r²SCAN+D3(BJ) gives SbPS [P1] a unit cell volume of 157.2 Å³, a number of atoms in the cell of 6 and a volume per atom of 26.19 Å³.